formula  space group  method  remark  result
Co2Fe6VO8(PO4)3  C2  r2SCAN+U  -  decomposition energy (negative if stable) 25 meV/atom
triclinic Ag5PO4  No. 2  r2SCAN+rVV10  -  decomposition energy (negative if stable) 15 meV/atom; cohesive energy 4.07 eV per atom
tetragonal TlBaBiTeO6  No. 129  DFT (r2SCAN)  -  decomposition energy (negative if stable) 6 meV/atom
trigonal tellurium disulfide  No. 164  rev-vdW-DF2  with spin-orbit coupling  decomposition energy (negative if stable) 40 meV/atom
monoclinic Ca2Re8BeB7  No. 8  DFT (r2SCAN)  -  decomposition energy (negative if stable) 48 meV/atom; DOS at EF 0.37 per eV per atom
triclinic Ca2Zr7O16  No. 1  DFT (r2SCAN)  -  decomposition energy (negative if stable) 39 meV/atom
LaBiO2Te  Cmcm  r2SCAN+rVV10  with spin-orbit coupling  decomposition energy (negative if stable) 57 meV/atom
CuSc2O4  P21/c  DFT (r2SCAN)  -  decomposition energy (negative if stable) 52 meV/atom
Pb2O3  R-3  DFT (r2SCAN)  with spin-orbit coupling  decomposition energy (negative if stable) 32 meV/atom
orthorhombic Bi6O6TeBr4  No. 38  hybrid DFT (HSE06)  with spin-orbit coupling  decomposition energy (negative if stable) 42 meV/atom
Ta3Al3Bi4  Cm  r2SCAN+rVV10  -  decomposition energy (negative if stable) 93 meV/atom; cohesive energy 4.74 eV per atom; DOS at EF 0.51 per eV per atom
Hf4Zr6Co9AuSn2Bi8  P-4  DFT (r2SCAN)  -  decomposition energy (negative if stable) 9 meV/atom
cubic germanium monoselenide  No. 198  DFT (r2SCAN)  -  decomposition energy (negative if stable) 69 meV/atom